First-principles data

crystal & space group & case & functional & remark & result \\
\hline
tetragonal GeO$_{2}$ & - & V$_\text{Ge}$ center & DFT-HSE06 & v_Ge can rearrange into a lower defect & total magnetization for charge state q = -2 2 Bohr magnetons; total magnetization for charge state q = -3 1 Bohr magnetons \\
InGaZnO4 & P2/m & interstitial F next to interstitial F, an ordered alloy & DFT-HSE06 & - & total magnetization for charge state q = 0 0 Bohr magnetons; total magnetization for charge state q = -2 0 Bohr magnetons \\
diamond-cubic Ge & - & B$_\text{Ge}$–C$_\text{Ge}$ & DFT-HSE06 & - & total magnetization for charge state q = -1 0 Bohr magnetons \\
monoclinic ZrO$_{2}$ & - & Al$_\text{Zr}$–Mg$_\text{Zr}$ & DFT-HSE06 & the host may rearrange around Al_Zr–Mg_Zr(+1) & total magnetization for charge state q = +1 2 Bohr magnetons \\
α-quartz SiO$_{2}$ & - & S$_\text{O}$–F$_\text{i}$ & DFT-HSE06 & - & total magnetization for charge state q = +1 0 Bohr magnetons; total magnetization for charge state q = 0 1 Bohr magnetons; total magnetization for charge state q = -1 0 Bohr magnetons \\
4H-SiC & - & F$_\text{i}$–F$_\text{i}$ & DFT-HSE06 & - & total magnetization for charge state q = 0 0 Bohr magnetons; total magnetization for charge state q = -2 0 Bohr magnetons \\
cubic Y$_{2}$O$_{3}$ & Ia-3 & Al$_\text{Y}$–O$_\text{i}$ & DFT-HSE06 & - & total magnetization for charge state q = +2 0 Bohr magnetons; total magnetization for charge state q = 0 0 Bohr magnetons; total magnetization for charge state q = -2 0 Bohr magnetons \\
bixbyite In$_{2}$O$_{3}$ & - & Sn$_\text{In}$–O$_\text{i}$ & DFT-HSE06 & - & total magnetization for charge state q = +1 0 Bohr magnetons \\